Simulation summary

The (001) surface of Gd3Zn11 (Immm) (ending in Gd over 2 Zn) was studied in r²SCAN, where its specific surface energy equals 1.3 J/m^2. The (110) surface of Mg2PtGa (F-43m) was studied in r²SCAN, where its specific surface energy equals 0.7 J/m^2. the Hf3Zr2Si4(210) surface (P41212) was studied in r²SCAN, where its specific surface energy equals 2.2 J/m^2. the B-type Tb2Si2O7(01-1) surface (3 O termination above O) was studied in r²SCAN, where its specific surface energy equals 1.1 J/m^2. Within r²SCAN, the (110) surface of Ca3Mg2Ag (P4/mmm) (7.9 Å film) is found to have a specific surface energy of 0.6 J/m^2. Within r2SCAN+SOC, the (10-10) surface of Pd2Ag7 (P-31m) (8.5 Å film) (remark: doubtful: it includes the strain energy of another functional's geometry) is found to have a specific surface energy of 1.3 J/m^2. the ordered IrSbTe0.5S0.5(101) surface (P21) was studied in r2SCAN+rVV10, where its specific surface energy equals 1.0 J/m^2. Within GGA-PBEsol, the Ti5Nb2(001) surface (C2/c) (8.0 Å thick layer) is found to have a specific surface energy of 2.3 J/m^2. Within r2SCAN+rVV10, the (101) surface of CsBr2Cl5 (P-1) is found to have a specific surface energy of 0.2 J/m^2. the Ni3PdGe4(012) surface (P21/m) (non-spin-polarized) was studied in r²SCAN, where its specific surface energy equals 1.2 J/m^2. Within r2SCAN+rVV10, the Zn3Sn2P4Te(001) surface (I-4m2) is found to have a specific surface energy of 0.8 J/m^2. Within r²SCAN, the RuNi4Al5(100) surface (C2/m) (5.9 Å thick layer) is found to have a specific surface energy of 2.1 J/m^2. Within SOGGA, the HfTi2Al4(101) surface (I4/mmm) (16.6 Å thick layer) is found to have a specific surface energy of 2.0 J/m^2. Within r²SCAN, the Bi5Fe2O12(11-1) surface (C2/m) (Bi termination above 3 O) is found to have a specific surface energy of 0.3 J/m^2. Within r²SCAN, the Ti5Sn3O(10-11) surface (P63/mcm) is found to have a specific surface energy of 1.4 J/m^2. Within LDA, the LiMgVO4(010) surface (Cmcm) is found to have a specific surface energy of 0.8 J/m^2. the SiCF8(100) surface (P-43m) was studied in r2SCAN+rVV10, where its specific surface energy equals 0.1 J/m^2. the La4O4SeS2(100) surface (Amm2) was studied in r²SCAN, where its specific surface energy equals 0.8 J/m^2. Within r²SCAN, the (010) surface of Rb2Zn3S4 (Ibam) (ending in Zn over 2 S) is found to have a specific surface energy of 0.4 J/m^2. Within r²SCAN, the YPdAu2(100) surface (P4/mmm) is found to have a specific surface energy of 0.9 J/m^2. Within r²SCAN, the Ag5Au4Zn2(100) surface (P2/m) is found to have a specific surface energy of 0.8 J/m^2. Within r²SCAN, the LaFe4Al8(110) surface (I4/mmm) (half a plane of LaFe2 termination above 2 Al) is found to have a specific surface energy of 1.9 J/m^2. Within r²SCAN, the Be3Zn3P4(10-2) surface (Pm) (remark: may be polar) is found to have a specific surface energy of 0.6 J/m^2. The (10-1) surface of Ac2MgZrTe6 (P21/c) was studied in r2SCAN+rVV10, where its specific surface energy equals 0.6 J/m^2. the YCoSn(101) surface (Pnma) (YSn termination above Y, Co and Sn) was studied in r²SCAN, where its specific surface energy equals 1.1 J/m^2. Within r2SCAN+rVV10, the C2F4(021) surface (P21/c) is found to have a specific surface energy of 0.1 J/m^2. Within SevenNet-l3i5 (machine-learned potential), the Cu2HgSiSSe3(010) surface (Cm) (8.0 Å thick layer) is found to have a specific surface energy of 0.3 J/m^2. Within r²SCAN, the (121) surface of LaCoO3 (Pnma) (ending in 4 O over O) is found to have a specific surface energy of 1.5 J/m^2. Within r²SCAN, the DyScSe3(121) surface (Pnma) is found to have a specific surface energy of 0.6 J/m^2. the ordered Hf0.9375Ti0.0625O2(100) surface (Cm) was studied in r²SCAN, where its specific surface energy equals 1.3 J/m^2. Within r2SCAN+rVV10, the Ga2Te5(001) surface (P21/c) (remark: may be polar) is found to have a specific surface energy of 0.3 J/m^2. the pyrochlore Pb2Ta2O7(211) surface was studied in r²SCAN, where its specific surface energy equals 0.7 J/m^2.